HSEsol predicts that SrAgAs in P-6m2 has a unit cell volume of 73.77 Å³ and a number of formula units Z of 1.